Hg3ZnTe4 (R3m) / Stillinger-Weber (force field) / volume of the unit cell (hexagonal axes) 773.4 Å³ / number of formula units Z 3 / volume per atom 32.22 Å³
CH5NO2 (No. 7) / rVV10 / cell volume V (18 atoms) 157.7 Å³
LiAuCl2 (No. 166) / r²SCAN+D4 / unit cell volume (hexagonal axes) 251.3 Å³ / number of atoms in the cell 12
SrMgZn2Si2 (P-3m1) / BEEF-vdW / volume of the conventional unit cell (Z = 1) 123.4 Å³ / volume per atom 20.57 Å³
Pb2TiCrO6 (No. 123) / PET-OMat-S (machine-learned potential) / cell volume (Z = 1) 122.3 Å³ / volume per atom 12.23 Å³
Nb2Fe3Sn (P63/mmc) / DFT-r2SCAN / volume of the conventional unit cell (12 atoms) 182.5 Å³
YCu2Ge2 (No. 129) / DFT-r2SCAN / cell volume V 167.8 Å³ / number of formula units Z 2
Fe5Co5Al6Si4 (No. 83) / DFT-r2SCAN / conventional cell volume 216.2 Å³ / number of atoms in the cell 20
RbPbYTe3 (No. 11) / r²SCAN+rVV10 / unit-cell volume (Z = 2) 467.4 Å³ / volume per atom 38.95 Å³
Cs2Ba2BiSb (No. 115) / PET-MAD-S 1.6 (machine-learned potential) / cell volume 645.0 Å³ / number of atoms in the cell 12
CoNb2Si2 (No. 12) / PET-OMat-S (machine-learned potential) / cell volume 287.6 Å³ / number of formula units Z 4 / volume per atom 14.38 Å³
Fe2MoNi2 (No. 12) / EAM (force field) / unit-cell volume (10 atoms) 125.1 Å³